Computed values

- rhombohedral Pt3Ca2Sb [R-3m, No. 166]: r²SCAN perceptual lightness L* 83, CIELAB a* 0.00, CIELAB b* 3, CIELAB chroma C* 3